RbSb3Se5 (space group Pnma, orthorhombic) by r²SCAN+rVV10 -> volume of the conventional unit cell 1104 Å³, number of atoms in the cell 36, volume per atom 30.68 Å³
TcSn3HfHg3Ag8Te8Se8 (space group C2, monoclinic) by r²SCAN+rVV10 -> cell volume 1908 Å³, number of atoms in the cell 64
AuMoZr2 (space group P4/mmm, tetragonal) by HSE06 -> unit-cell volume 76.56 Å³, number of formula units Z 1
Ta2RuCu (space group I4/mmm) by LDA -> unit cell volume 117.5 Å³, number of atoms in the cell 8